DFT results

G0W0@r²SCAN (with r²SCAN's spin-orbit coupling added) gives ZnGeTeO6 (P42nm) a calculated minimum direct band gap (G0W0+SOC) of 3.17 eV and a calculated energy difference between the lowest direct and fundamental quasiparticle gaps (G₀W₀ including spin–orbit coupling) of 0.00 eV.
G0W0@r²SCAN (with r²SCAN's spin-orbit coupling added) gives Bi2O3 (Fd-3m) a calculated minimum direct band gap (G0W0+SOC) of 3.93 eV and a calculated energy difference between the lowest direct and fundamental quasiparticle gaps (G₀W₀ including spin–orbit coupling) of 0.07 eV.
G0W0@r²SCAN (with r²SCAN's spin-orbit coupling added) predicts that Pb2HfZrO6 (R3, rhombohedral) has a calculated minimum direct band gap (G0W0+SOC) of 4.22 eV and a calculated energy difference between the lowest direct and fundamental quasiparticle gaps (G₀W₀ including spin–orbit coupling) of 0.00 eV.
G0W0@r²SCAN (with r²SCAN's spin-orbit coupling added) predicts that LaYGa2O6 (R3, rhombohedral) has a calculated minimum direct band gap (G0W0+SOC) of 6.16 eV and a calculated energy difference between the lowest direct and fundamental quasiparticle gaps (G₀W₀ including spin–orbit coupling) of 0.06 eV.